{"compound": "monoclinic ruthenium iron phosphide RuFeP4", "space_group": "P2/m, #10", "system": "+1% biaxial strain in the (001) plane", "method": "B1WC", "calculated smallest direct gap [eV]": 1.698}
{"compound": "rhombohedral ordered In0.5Al0.5P0.25Sb0.75", "space_group": "R3m, #160", "method": "HSE06", "calculated smallest direct gap [eV]": 0.255}
{"compound": "monoclinic C13H10N4S5", "space_group": "C2, #5", "method": "LDA", "calculated smallest direct gap [eV]": 0.498}
{"compound": "rhombohedral SrMg2TeO6", "space_group": "R-3, #148", "system": "at 5 GPa", "method": "GW (G0W0@HSE06)", "calculated smallest direct gap [eV]": 7.022}